Calculated properties

## TiRu4Si3 (I41/amd)
r2SCAN results
total magnetic moment: 0.00 μB/formula unit

## Co6Ir (P-3m1)
PBEsol results
magnetic moment: 9.69 μB/formula unit

## MgMn(SeO4)2 (I-4m2)
r²SCAN+U results
total spin moment: 0.00 μB/formula unit

## Ru2CoPtNi2 (P4mm)
PBEsol results
remark: another spin order may be lower
total magnetic moment: 1.15 μB/formula unit

## ScTiPt2 (Fm-3m)
r2SCAN results
total magnetic moment: 0.00 μB per formula unit

## CeSnPN (R-3m)
r²SCAN+rVV10 results
magnetic moment per formula unit: 0.00 μB

## L21 Ni2HfSn
r2SCAN results
magnetic moment per formula unit: 0.00 μB

## CrCuGa2 (P4/mmm)
r2SCAN results
net moment: 0.00 μB/formula unit

## Sr2CaSi3P6 (I-42d)
r²SCAN+rVV10 results
total magnetic moment per formula unit: 0.00 μB

## BaNi3O4 (Cmmm)
PBEsol+SOC results
remark: another spin order may be lower
net moment: 2.00 μB/formula unit

## Fe2Pt3Ni3 (Pmm2)
PBE results
remark: another spin order may be lower
magnetic moment: 9.35 μB per formula unit

## Mn2Au (I4/mmm)
r2SCAN results
total spin moment per formula unit: 0.00 μB

## V2SiC (P63/mmc)
r2SCAN results
total magnetization per formula unit: 0.00 μ_B

## OsTc7N4 (P63/mmc)
r2SCAN results
total magnetic moment per formula unit: 0.00 μB

## ZrAg2 (I4/mmm)
r2SCAN results
total spin moment: 0.00 μB per formula unit

## PbTa2V2O11 (R-3m)
r2SCAN results
magnetic moment per formula unit: 0.00 μB

## As4O6 (P63/mmc)
r²SCAN+rVV10 results
magnetic moment per formula unit: 0.00 μB

## Cs3Ca7Cl2F15 (Cmmm)
r2SCAN results
net moment: 0.00 μB/formula unit

## Y2Pd4P3 (I-4m2)
r2SCAN results
total spin moment: 0.00 μB/formula unit

## Cd6RhO8 (Fm-3m)
r2SCAN results
total magnetic moment: 1.00 μB per formula unit

## Mn2FeAl (Fm-3m)
r2SCAN results
remark: not the ground state
net magnetic moment: 8.29 μB/formula unit

## LaOsN2 (P4/mmm)
r2SCAN results
net magnetic moment: 0.00 μB per formula unit

## Li2MgTl (F-43m)
r2SCAN results
total magnetization per formula unit: 0.00 μ_B

## K4Cu2Te2S (P-1)
r2SCAN results
total spin moment: 0.00 μB/formula unit

## Sr2HfO4 (Pbam)
r2SCAN results
magnetic moment per formula unit: 0.00 μB

## SrSi (Pnma)
r2SCAN results
magnetic moment per formula unit: 0.00 μB

## Ca4LaTe5 (I4/m)
r2SCAN results
magnetic moment: 0.00 μB per formula unit

## MnPt3Al2 (Imma)
r2SCAN results
total spin moment: 0.00 μB per formula unit

## K2InTiCl6 (R-3)
r2SCAN results
remark: another spin order may be lower
magnetic moment per formula unit: 1.0 μB

## PdScAlTe5 (P4/nmm)
r²SCAN+rVV10 results
total magnetization per formula unit: 0.00 μ_B

## Nb6Mo5Ru (Immm)
r2SCAN results
total spin moment: 0.00 μB per formula unit

## PrPdGa (Pnma)
PBEsol results
remark: other calculations of this phase find no net moment
total spin moment: 2.25 μB/formula unit